First-principles data

* trigonal Mn2GeSe5 (P3m1, trigonal): r²SCAN+rVV10 (remark: the magnetic order is undecided) magnetic moment per formula unit 6.31 μB
* YIn7Ga24O48 (Cm): B3LYP magnetic moment per formula unit 0.00 μB
* monoclinic V3MnO8 (Cm, monoclinic): DFT-PBEsol magnetic moment per formula unit 5.99 μB
* orthorhombic CsTiF4 (Imma, orthorhombic): DFT-r2SCAN magnetic moment per formula unit 0.00 μB
* monoclinic KFeCl4 (potassium tetrachloroferrate(III)) (P2_1/c, monoclinic): r²SCAN+rVV10 (remark: other calculations of this phase find no net moment) magnetic moment per formula unit 5.00 μB
* rhombohedral InFeB2O6 (R-3, rhombohedral): PBEsol+U (remark: not the ground state) magnetic moment per formula unit 5.0 μB
* tetragonal Mn3GaN (manganese gallium nitride) (P4/mmm, tetragonal): DFT-PBEsol (remark: not the ground state) magnetic moment per formula unit 0.00 μB
* BaCd3Ge2 (P6/mmm): DFT-r2SCAN magnetic moment per formula unit 0.00 μB
* rhombohedral Ti2GaZn3 (R-3m, rhombohedral): DFT (LDA) magnetic moment per formula unit 0.00 μB
* triclinic NaMnO2 (sodium manganese dioxide) (P-1, triclinic): LDA+U magnetic moment per formula unit 0.00 μB
* orthorhombic Mn5Co6Ga (Cmmm, orthorhombic): SOGGA magnetic moment per formula unit 20.00 μB
* 2H-vanadium ditelluride (P6_3/mmc, hexagonal): DFT-HSE06 (remark: other calculations of this phase find no net moment) magnetic moment per formula unit 1.00 μB
* rhombohedral RbOsF6 (R-3m, rhombohedral): MGGAC (remark: other calculations of this phase find no net moment) magnetic moment per formula unit 3.00 μB
* trigonal Rb2SnAs2S6 (P-3, trigonal): HSEsol magnetic moment per formula unit 0.00 μB
* tetragonal GdPt8Sn (P4/m, tetragonal): DFT-PBE magnetic moment per formula unit 0.00 μB
* trigonal MnAs2O6 (P-31m, trigonal): r²SCAN+U magnetic moment per formula unit 0.00 μB
* orthorhombic TlCo2Te2 (Cmmm, orthorhombic): DFT-r2SCAN magnetic moment per formula unit 0.00 μB
* CsTmS2 (R-3m): rev-vdW-DF2 (remark: 4f moments left out) magnetic moment per formula unit 0.00 μB
* rhombohedral LiBr (lithium bromide) (R-3, rhombohedral): DFT-PBE magnetic moment per formula unit 0.00 μB
* orthorhombic Cr3Si5B (Pmmm, orthorhombic): DFT-r2SCAN magnetic moment per formula unit 0.00 μB
* 2H-cadmium(II) iodide: r²SCAN+rVV10 magnetic moment per formula unit 0.00 μB
* tetragonal Pt3Cu2ZnH2 (P4/mmm, tetragonal): DFT-r2SCAN magnetic moment per formula unit 0.00 μB
* hexagonal MgAu2Pb (P6_3/mmc, hexagonal): DFT-r2SCAN magnetic moment per formula unit 0.00 μB
* ZrFe5 (P63mc): DFT-r2SCAN magnetic moment per formula unit 11.96 μB
* monoclinic CsRhF7 (C2/m, monoclinic): DFT-r2SCAN magnetic moment per formula unit 3.00 μB
* tetragonal Ca2HgN2 (I4/mmm, tetragonal): DFT-r2SCAN magnetic moment per formula unit 0.00 μB
* AgCrHfS4 (P2/m): DFT-PBE (remark: other calculations of this phase find no net moment) magnetic moment per formula unit 3.00 μB
* rhombohedral Pt4Bi3Sb5 (R3, rhombohedral): DFT-PBEsol magnetic moment per formula unit 0.00 μB
* VSn3Se8 (P-3m1): r²SCAN+D3(BJ) (remark: another spin order may be lower) magnetic moment per formula unit 1.18 μB
* monoclinic LiCa3ErO5 (P2_1, monoclinic): DFT-r2SCAN (remark: 4f moments left out) magnetic moment per formula unit 0.00 μB
* monoclinic C4H8CuN2O4 (P2_1/c, monoclinic): MN15 magnetic moment per formula unit 1.00 μB
* tetragonal LiBe2BO4 (I-42m, tetragonal): DFT-r2SCAN magnetic moment per formula unit 0.00 μB